First-principles data

When BeSnBi2 (P4/nmm) is calculated with r2SCAN+rVV10, the magnetic moment is 0.00 μB per formula unit.
When FeRu2 (Cmcm) is calculated with r2SCAN, the total spin moment is 0.00 μB/formula unit.